* MgCd$_{4}$O$_{5}$(211) slab (space group I$\bar{4}$): r2SCAN+rVV10 surface energy per unit area 1.30 J/m2
* Y$_{2}$TeSe(01$\bar{1}$5) slab (space group R3m): r2SCAN surface energy per unit area 0.69 J/m2
* Ta2MnCo3 (space group P63/mmc), (11-22) surface: r2SCAN+rVV10 surface energy per unit area 3.03 J/m2
* LaN$_{2}$(10$\bar{1}$) slab (space group C2/c): r2SCAN surface energy per unit area 0.80 J/m2
* Ni$_{5}$Ga$_{2}$Al(221) slab (space group Cmmm), spin-unpolarized: r2SCAN surface energy per unit area 1.70 J/m2
* Sb$_{3}$O$_{4}$Cl(210) slab (space group P2/c), top layer SbOCl, then Sb: r2SCAN surface energy per unit area 0.26 J/m2
* Zr$_{13}$S$_{24}$(001) slab (space group P$\bar{1}$), top layer S (out of 4 S), then half a layer of Zr, 3 S (out of 4 S), 2 Zr, 4 S, 2 Zr, 4 S and 3 Zr: r2SCAN surface energy per unit area 0.60 J/m2
* RuIr2Te6 (space group C2/m), (001) surface: r2SCAN surface energy per unit area 0.08 J/m2